DFT results

[r2SCAN+rVV10] CoGeNS2 in P1: density = 3.48 g/cm3, formation energy with respect to competing phases = 209 meV per atom, cohesive energy (E_coh) = 4.20 eV per atom